{"formula": "Y6Co4NiPd", "sg": "I4/mmm", "xc": "hybrid DFT (HSE06)", "cell volume [Å³]": 492.9, "number of atoms in the cell": 24}
{"formula": "SbGaN2", "sg": "P3m1", "xc": "DFT-PBE", "conventional cell volume (Z = 1) [Å³]": 68.09, "volume per atom [Å³]": 17.02}
{"formula": "AgH4MoNO4", "sg": "I-4", "xc": "r2SCAN+D3(BJ)", "cell volume (Z = 2) [Å³]": 276.7, "volume per atom [Å³]": 12.58}
{"formula": "MgNiO2", "sg": "R-3m", "xc": "DFT-PBEsol", "volume of the unit cell (hexagonal axes, 12 atoms) [Å³]": 109.0}
{"formula": "Na2HgSiS4", "sg": "I-42m", "xc": "PET-OMat-S (machine-learned potential)", "unit cell volume [Å³]": 401.9, "number of formula units Z": 2}
{"formula": "LiGaS2", "sg": "Pmn21", "xc": "DFT-PBEsol", "volume of the unit cell [Å³]": 162.1, "number of formula units Z": 2}
{"formula": "GaAlSb2", "sg": "Pmn21", "xc": "PET-OMat-S (machine-learned potential)", "cell volume [Å³]": 241.2, "number of atoms in the cell": 8}
{"formula": "Ce2Mo3O10", "sg": "I4/mmm", "xc": "r2SCAN+U", "cell volume V [Å³]": 387.6, "number of formula units Z": 2}
{"formula": "Ga5AlN3As3", "sg": "P31m", "xc": "DFT-PBEsol", "cell volume V [Å³]": 197.1, "number of atoms in the cell": 12, "volume per atom [Å³]": 16.43}
{"formula": "Zn3Fe2SiS8", "sg": "Pc", "xc": "DFT (r2SCAN)", "unit cell volume (28 atoms) [Å³]": 574.6, "volume per atom [Å³]": 20.52}
{"formula": "FeSb2", "sg": "Pnnm", "xc": "DFT (LDA)", "unit cell volume [Å³]": 115.7, "number of atoms in the cell": 6}
{"formula": "RbCu4Bi3", "sg": "P4/mmm", "xc": "SevenNet-l3i5 (machine-learned potential)", "cell volume (8 atoms) [Å³]": 197.1, "volume per atom [Å³]": 24.63}